Crystal	Symmetry	Theory	Result
La3As2S	Immm	r2SCAN	cell volume V (12 atoms) 341.3 Å³
Rb4(SO4)Te	Pmc21	HSE06	unit cell volume (20 atoms) 524.4 Å³